DFT results

1. titanium rhodium silicide Ti2RhSi2 (No. 12): r²SCAN unit-cell volume 295.8 Å³, number of atoms in the cell 20
2. Mn-Zn-Al compound Mn2ZnAl (No. 123): SevenNet-l3i5 (machine-learned potential) (remark: doubtful: it relaxed to a cell whose proportions differ from the given one's by over 8%) unit-cell volume 52.08 Å³, number of atoms in the cell 4, volume per atom 13.02 Å³
3. LaY2TiO6 (P3m1): MACE-MPA-0 (machine-learned potential) unit-cell volume 135.9 Å³, number of atoms in the cell 10, volume per atom 13.59 Å³
4. C40 VSi2 (P6222): GGA-PBEsol unit-cell volume 112.0 Å³, number of atoms in the cell 9, volume per atom 12.44 Å³
5. Ta-Pb compound Ta8Pb (No. 139): GGA-PBEsol unit-cell volume (18 atoms) 329.7 Å³
6. barium cadmium oxide BaCd2O3 (No. 71): r2SCAN+rVV10 unit-cell volume 184.4 Å³, number of atoms in the cell 12
7. 8H-ZnS (No. 186): PET-MAD-S 1.6+D3(BJ) (machine-learned potential) unit-cell volume 308.4 Å³, number of atoms in the cell 16
8. LiH4IO6·H2O (No. 2): r2SCAN+rVV10 unit-cell volume (Z = 2) 262.5 Å³, volume per atom 8.750 Å³